Calculated properties

r2SCAN gives SrRuPdAs2 (I-4m2) an unscreened plasma frequency of 3.75 eV, a root mean square (RMS) electron velocity on the Fermi surface of 3.96 ×10⁵ m/s, a bulk resistivity × electron mean free path of 15.6 ×10⁻¹⁶ Ω m², an ωp,min of 3.32 eV, a largest intraband plasma frequency of 3.95 eV and a best-axis ρλ of 13.8 ×10⁻¹⁶ Ω m².
r2SCAN predicts that Al9Si2O16(BO3) (Cm) has a bulk elastic modulus of 173 GPa.
r2SCAN shifted to the HSE06 gap gives TcP3 (Pnma) a theoretical onset–gap separation (E_onset − E_gap) of 0.03 eV, an absorption threshold for vertical transitions at α = 10 μm⁻¹ of 1.78 eV, a direct absorption coefficient at 589 nm of 16 per μm and a theoretical maximum power conversion efficiency of a 0.5 μm thick solar cell from direct absorption of 29.5 %.
r2SCAN predicts that Zr2Te (Pnma) has a Zr-4d N(EF) per eV per Zr atom of 0.85, a Te-5s N(EF) per eV per Te atom of 0.010 and a Te-5p N(EF) per eV per Te atom of 0.058.
r2SCAN predicts that CaAl2SiO6 (C2) (remark: signs depend on the cell's orientation) has a linear electro-optic coefficient r52 of 0.02 pm/V and a linear electro-optic coefficient r61 of -0.02 pm/V.
r2SCAN predicts that Hf2Co2Ga (Immm) has a total magnetic moment per atom of 0.31 Bohr magnetons per atom.
HSE06 gives SrYMn2O6 (Pmn21) a theoretical E_gap of 0.00 eV.
r2SCAN predicts that BaSr3Ag (Cm) has a heat of formation of -0.12 eV atom⁻¹.
r2SCAN gives WFeP2 (P63/mmc) (remark: metallic, and in good metals electrons carry most of the heat) a vl of 6.36 km/s, a transverse acoustic velocity of 3.84 km/s, a mean sound velocity vm of 4.24 km/s, a ΘD of 531 K and a minimal lattice thermal conductivity (k_min) of 1.4 W m-1 K-1.
r2SCAN+D3(BJ) gives ZnAlAsS (R3m) a theoretical E_gap of 1.81 eV.
r2SCAN gives Ag2Ga2TeSe3 (C2) a refractive index for light polarized at θ = 81° from z and φ = 180° from x of 2.860, a refractive index nb (E ∥ b) of 2.881 and a refractive index for light polarized at θ = 9° from z and φ = 0° from x of 2.903.
r2SCAN gives a neutral yttrium vacancy defect in cubic Laves phase YRh2 (Y-rich growth conditions) a formation energy of the unrelaxed defect of 3.91 eV and a change in total magnetic moment of 0.0 Bohr magnetons.
r2SCAN predicts that HfTa3Ni3Al5 (Cm) (remark: the magnetic order is undecided) has a maximum on-site magnetic moment of 0.20 Bohr magnetons, a net magnetization of 0.00 T, a magnitude of the spin polarisation of the Fermi-level density of states of 0.00 % and an E(lowest non-FM order) − E(FM) of -1 meV per magnetic atom.
r2SCAN gives the nitrogen 1s core state in Al5C3N (P63mc) (reference: TiN, in space group 225) a binding energy below the valence band edge of 396.91 eV, a XPS chemical shift of -0.26 eV, a ΔBE (initial-state contribution) of -1.27 eV and a core-hole screening contribution to the binding energy shift of 1.01 eV.
r2SCAN gives Hg5O4Br2 (Ibam) a convex hull distance ΔE_hull of 0.0 meV per atom, a cohesive energy Ec of 1.94 eV atom⁻¹, a volumetric mass density of 9.26 g/cm3 and a formation energy with SOC of -0.451 eV atom⁻¹.
r2SCAN predicts that TiTaNiAu (P4mm) has an electric field gradient (EFG) Vzz at titanium nuclei of 1.48 ×10²¹ V/m², a titanium electric field gradient (EFG) asymmetry parameter of 0.00, a modulus of the titanium nuclear quadrupole coupling e²Qq/h of 8.82 MHz, a highest nuclear quadrupole resonance frequency of titanium of 1.89 MHz, an electric field gradient (EFG) Vzz at tantalum nuclei of 15.1 ×10²¹ V/m² and a tantalum electric field gradient (EFG) asymmetry parameter of 0.00.
r2SCAN+U predicts that cobaltic fluoride (CoF3) (I4/mcm) has a largest sphere-integrated spin magnetisation of 3.09 Bohr magnetons and an energy by which the best altermagnetic configuration is favored over the best non-altermagnetic one of -32 meV per magnetic atom. In the lab, CoF3 (R-3c) shows an ordered moment of 4.4 μB (for Co, 4.2 K).
r2SCAN+U predicts that Ra6NpO8 (Fm-3m) has a convex hull distance ΔE_hull of 32 meV per atom and a volumetric mass density of 8.08 g/cm3.
r2SCAN gives NaBa4SiS4 (I-4) a heat of formation of -1.91 eV atom⁻¹.
LDA predicts that Ru3Pt5 (Cmmm) (on the lattice of Ru3Ni5) has a theoretical E_gap of 0.00 eV.
r2SCAN+rVV10 gives caesium tetrachlorozincate (Cs2ZnCl4) (Pnma) a phonon free energy at 50 K of 20 meV per atom, a phonon free energy at 100 K of 12 meV per atom, a phonon free energy at 200 K of -19 meV per atom, a phonon free energy at 298 K of -61 meV per atom, a phonon free energy at 600 K of -234 meV per atom and a phonon free energy at 1000 K of -523 meV per atom.
HSE06 gives SrBiCuS3 (Cmcm) a theoretical E_gap of 2.35 eV.
r2SCAN predicts that Sr2NiAuSn4 (Amm2) has a stiffness coefficient c11 of 107 GPa, a stiffness coefficient c12 of 31.8 GPa, a stiffness coefficient c13 of 54.5 GPa, a stiffness coefficient c22 of 78.0 GPa, a stiffness coefficient c23 of 41.9 GPa and a stiffness coefficient c33 of 110 GPa.
MACE-MPA-0 (machine-learned potential) gives NiAgCu3 (Cm) a volume of 13.0 Å^3/atom.